Within r2SCAN meta-GGA, D019 Co3Pt (space group P63/mmc) is found to have a unit cell volume of 96.00 Å³ and a number of atoms in the cell of 8.
GeSiCSn (space group R3m) was studied in PET-OMAD-S (machine-learned potential), where its unit cell volume (hexagonal axes, 12 atoms) equals 219.8 Å³.
Zr4OsRu3Fe4Sn4 (space group P-43m) was studied in r2SCAN+rVV10, where its unit cell volume (Z = 1) equals 251.6 Å³ and its volume per atom equals 15.73 Å³.
BeZnSTe (space group R3m) was studied in PET-OMAD-S (machine-learned potential), where its unit cell volume (hexagonal axes, 12 atoms) equals 250.9 Å³ and its volume per atom equals 20.91 Å³.